First-principles data

compound, space group, functional, result
SbP (antimony phosphide), No. 2, rVV10, unit cell volume (Z = 2) 107.2 Å³; volume per atom 26.79 Å³
triclinic copper tungstate, -, r2SCAN+rVV10, volume of the unit cell (Z = 2) 130.9 Å³